Computed values

* monoclinic GeIn₂Li₂S₆ (Cc): optB88-vdW cell volume V (Z = 4) 1005 Å³, volume per atom 22.85 Å³
* NaTaF6 (Fm-3m): r2SCAN cell volume V 576.6 Å³, number of atoms in the cell 32, volume per atom 18.02 Å³
* orthorhombic NiB (nickel monoboride) (Cmcm): AM05 cell volume V (Z = 4) 62.42 Å³
* Pr3Ta3N8 (P21/c): r2SCAN cell volume V 389.5 Å³, number of formula units Z 2
* LaCeTi2O6 (Pmn21): r2SCAN+U cell volume V 251.0 Å³, number of atoms in the cell 20
* tetragonal Al₃Ta₂ (P4/m): PBEsol cell volume V (Z = 2) 160.6 Å³
* cubic AlFeOsTi (F4̄3m): PET-OMat-S (machine-learned potential) cell volume V 216.0 Å³, number of formula units Z 4
* tetragonal O₅WZr (I4mm): WC cell volume V (Z = 2) 272.5 Å³
* L10 FePt (P4/mmm): LAK (remark: not the ground state) cell volume V (2 atoms) 29.02 Å³
* Mg4RhPd2Au (R-3m): HISS+SOC cell volume V (hexagonal axes) 379.1 Å³, number of formula units Z 3
* H8Ni3P2O12 (P21/c): HSE06 cell volume V (50 atoms) 418.5 Å³, volume per atom 8.370 Å³
* FrBi5S8 (C2/m): r2SCAN+rVV10 cell volume V 806.4 Å³, number of atoms in the cell 28, volume per atom 28.80 Å³